DFT results

CaGaAlSe4 in #125, hole carriers by r2SCAN + SOC → maximum S²σ/τ at 300 K 15 ×10¹⁰ W/(m K² s), maximum S²σ/τ at 600 K 31 ×10¹⁰ W/(m K² s), maximum S²σ/τ at 900 K 43 ×10¹⁰ W/(m K² s)